Crystal  Symmetry  Method  Remark  Magnetic moment per formula unit [μB]
F6 Mg2 Na1 Rb1  I4mm  PBEsol  -  0.00
Na3HTe  P63/mmc  r2SCAN  -  0.00
CsCaTaO4  R-3  r2SCAN  -  0.00
Sc3 Sn1  P63/mmc  r2SCAN  -  2.38
ThGe2  Cmmm  PBEsol  -  0.00
F2 Se1 Zr1  P2/m  r2SCAN+rVV10  -  0.00
Cl2 Eu1 F12 Ra6  P-6  r2SCAN  -  7.00
Co2O2(SO4)·2H2O  I-4  r2SCAN+rVV10  -  0.00
Cu1 K1 S3 U1  Cmcm  r2SCAN  -  2.00
S3 Sr2 Y1  P63/mmc  r2SCAN+rVV10  -  0.00
Au6 Mn1 Sn1  C2/m  r2SCAN  -  4.46
double perovskite La2NiTiO6  -  r2SCAN  other calculations of this phase find no net moment  2.0
layered perovskite Sr2Nb2O7  Cmc21  r2SCAN  -  0.00
Ba2 Ca1 O6 Ru1  Fm-3m  HSE06  not the ground state  2.0
Mn1 O6 Sc2 Zr1  R3  HSE06  another spin order may be lower  5.0
As1 N3 Th3  R3m  r2SCAN+rVV10  -  0.00